Calculated properties

Si7P6S2 [Immm] was studied in r²SCAN, where its volume of the unit cell (60 atoms) equals 1460 Å³ and its volume per atom equals 24.33 Å³. orthorhombic Y4BTe3 [Cmmm, No. 65] was studied in r²SCAN+rVV10, where its conventional cell volume equals 429.9 Å³ and its number of formula units Z equals 2. Within GGA-PBEsol, tetragonal CeRu2As2 [I4/mmm, No. 139] is found to have a unit cell volume (Z = 2) of 175.1 Å³. Within r²SCAN+rVV10, tetragonal BaTa16Re6Sb4 [P4/mmm, No. 123] is found to have a cell volume of 525.4 Å³ and a number of atoms in the cell of 27. tetragonal Zr5Ru3 [P4/mmm, No. 123] was studied in HSE, where its unit cell volume (8 atoms) equals 147.6 Å³. Within r²SCAN+U, triclinic Ca3Fe4V6O24 [P-1, No. 2] is found to have a unit cell volume of 495.4 Å³ and a number of formula units Z of 1. brucite MgH2O2 was studied in r²SCAN+D3(BJ), where its unit cell volume (Z = 1) equals 38.51 Å³. trigonal ScPd2Zn2 [P-3m1, No. 164] was studied in GGA-PBEsol, where its unit cell volume (Z = 1) equals 85.31 Å³ and its volume per atom equals 17.06 Å³. rhombohedral IrAlF6 [R-3, No. 148] was studied in HSE, where its cell volume V (hexagonal axes, Z = 3) equals 283.3 Å³. monoclinic Zn5Ag3Al4 [Cm, No. 8] was studied in LDA, where its cell volume V equals 353.0 Å³, its number of formula units Z equals 2 and its volume per atom equals 14.71 Å³. orthorhombic ZrMn2Co2P2 [Pnnm, No. 58] was studied in r²SCAN, where its unit cell volume equals 179.6 Å³ and its number of formula units Z equals 2. orthorhombic CsBi2ClF6 [Cmcm, No. 63] was studied in r²SCAN+rVV10, where its unit cell volume equals 728.4 Å³ and its number of atoms in the cell equals 40. Within GGA-PBE, orthorhombic CsCuCl2 [Cmcm, No. 63] is found to have a cell volume of 456.4 Å³, a number of formula units Z of 4 and a volume per atom of 28.52 Å³. Within PET-OMat-S (machine-learned potential), cubic AlInGa6Sb8 [F-43m, No. 216] is found to have a volume of the conventional unit cell of 1974 Å³ and a number of formula units Z of 4. Within r²SCAN+D4, monoclinic Sb4O5I2 [P2_1/c, No. 14] is found to have a unit-cell volume (Z = 2) of 498.3 Å³. Within HSE, orthorhombic Rb2VCl3F [Immm, No. 71] (remark: not the ground state) is found to have a unit cell volume (Z = 2) of 360.0 Å³.